Calculated properties

When KV4O10 (#63) is calculated with LAK, the spin magnetic moment of V is 0.27 μ_B.